First-principles data

Crystal & Space group & Case & Functional & DC dielectric constant specified in the AMSET settings & Effective PO phonon energy ħω_PO [meV] \\
\hline
Sn$_{4}$PbZnNa$_{2}$ & Cc, no. 9 & temperature: 600, bands: hse06, carriers: holes, doping: 19 & phonons at Γ and the response to a field (r²SCAN) & 32.6 & 12 \\
Cu$_{2}$BaO$_{2}$ & I4$_{1}$/amd, no. 141 & - & phonons at Γ and the response to a field (r²SCAN+U) & 13.8 & 25 \\
HgBeTe2 & I-42d & temperature: 600, bands: hse06, carriers: electrons, doping: 19 & phonons at Γ and the response to a field (r²SCAN) & 15.1 & 13 \\
Al2GeS & I-42d & - & phonons at Γ and the response to a field (r²SCAN) & 12.2 & 47 \\